First-principles data

zincblende BeSe; HSE06; total spin moment: 0.00 μB per formula unit
monoclinic NaCo2Mn3O8 (C2/m, #12); r²SCAN; total magnetic moment: 4.00 μB per formula unit
cubic TiSi2 (Fm-3m, #225); r²SCAN (remark: another spin order may be lower); net magnetic moment: 0.75 μB per formula unit
GdRu2Si2 (I4/mmm); PBEsol+U; total spin moment per formula unit: 7.20 μB
SrIn2S4 (Imma); r²SCAN; magnetic moment per formula unit: 0.00 μB
D03 Fe3Si; revPBE; total magnetic moment: 4.77 μB/formula unit
tetragonal TiFe2In (P4/mmm, #123); BEEF-vdW; net magnetic moment: 0.74 μB/formula unit
tetragonal Co2Ag2Cu3 (I4mm, #107); PBEsol (remark: another spin order may be lower); magnetic moment: 3.32 μB/formula unit
monoclinic Zr2VN3 (C2/m, #12); PBE; magnetic moment: 0.00 μB/formula unit
CsHfIO6 (Imma); r²SCAN; net moment per formula unit: 0.00 μB
monoclinic KNbTe2 (P21/m, #11); r²SCAN; total magnetic moment: 0.00 μB/formula unit
orthorhombic HMnOI (Pmc21, #26); PBEsol; magnetic moment: 0.00 μB/formula unit